Simulation summary

At the r2SCAN level, hexagonal ordered NiSb0.75As0.25 [P-6m2] shows a g(EF) of 0.47 per eV per atom.

According to r2SCAN+rVV10, C50N17Si33 glass (density 2.460 g/cm³) (remark: a learned potential made the glass) has a phonon heat capacity Cv(500 K) in the harmonic approximation of 1.07 J/(g K) and a phonon heat capacity Cv(600 K) in the harmonic approximation of 1.15 J/(g K).

According to r2SCAN with HSE06 band edges, Ni on Sr's site in orthorhombic Sr2Si [Pnma] (site 4c at 0.15 0.25 0.58) (remark: further charges may be stable) has a (0/+2) thermodynamic transition level above the valence band edge of 0.39 eV, a (0/+2) thermodynamic transition level below the conduction band edge of 0.43 eV, a (-1/0) thermodynamic transition level above the valence band edge of 0.52 eV and a (-1/0) thermodynamic transition level below the conduction band edge of 0.30 eV.

At the r2SCAN+rVV10 level, C13H13BrN2O4 [P-1] shows a formation energy per atom of -0.13 eV per atom.

According to PBEsol+DMFT at 600 K with a fixed double counting, tetragonal SnPdCoSc [P4/nmm] (double counting: fixed, bands: pbesol, kelvin: 600) has a relative DMFT spectral weight of the magnetic ions at the poorer gap edge (taken as 0 for no gap or a gap set by a wide band) of 0.00 %.

At the HSE06 level, cubic Zn4Ag3F12 [Im-3] shows a computed VBM–CBM gap of 0.00 eV.

According to r2SCAN, tetragonal Sn2ScY2 [P4/mbm] has a first-neighbor distance r(Sn–Sn) of 2.95 angstrom, a Sc–Sn nearest-neighbor distance of 3.02 angstrom and an Y–Sn nearest-neighbor distance of 3.09 angstrom.

At the PBEsol+DMFT at 600 K with a fixed double counting, paramagnetic level, orthorhombic Co5Fe6Mn [Cmmm] shows a computed paramagnetic-phase band gap from dynamical mean-field theory of 0.0 eV, a largest equal-time local moment along one axis in DMFT of 3.10 Bohr magnetons and a largest long-time local moment (z component, paramagnetic DMFT) of 2.60 Bohr magnetons.

At the r2SCAN level, tetragonal NbTa4Ge3 [I4/mcm] shows an incompressibility of 206 GPa.

According to r2SCAN, orthorhombic Ti4Bi2NaKO12 [Amm2] (remark: doubtful) has an electron effective mass m* of 0.99 m₀.

At the r2SCAN+U level, Cs3Ag2NpBr9 [P-3m1] shows a computed minimum direct band gap of 0.61 eV and a computed energy gap including spin-orbit interaction of 0.47 eV.

According to r2SCAN + SOC, Ag2HgSiSe4 [I-42m] has a spin-orbit-induced spin splitting in the valence band of 1 meV, a linear-in-k valence-band spin-splitting parameter of 0.07 eV Å, a conduction-band spin splitting of 0.00 meV and a coefficient α of the linear-in-k spin splitting in the conduction band of 0.13 eV Å.

At the r2SCAN level, monoclinic Al11RuMg [C2/m] shows a Ru 4d PDOS at EF (states/eV/Ru atom) of 0.62 and an Al 3p PDOS at EF (states/eV/Al atom) of 0.25.

At the r2SCAN+U level, monoclinic RaMnPO4F2 [P2_1/c] shows an E above hull of 0.0 meV/atom, a mass per unit volume of 5.59 g/cc and a formation energy with SOC of -2.961 eV per atom.

According to r2SCAN shifted to the HSE06 gap + SOC, C12H12BiBr3N2 [P-1] has an energy at which direct absorption first reaches 1 per micrometre of 3.65 eV, a computed absorption onset relative to the band gap of 0.02 eV, an energy at which direct absorption first reaches 10 per micrometre of 3.65 eV, a direct-transition absorption coefficient α(589 nm) of 0.00 per μm and an ideal solar cell efficiency η (thickness L = 0.5 μm, direct absorption) of 0.7 %.

According to r2SCAN, tetragonal Cu4MgLa5 [P4/mmm] has a hyperbolic window width of 0.00 eV and a ⟨ε2^inter⟩ (800–2500 nm) of 26.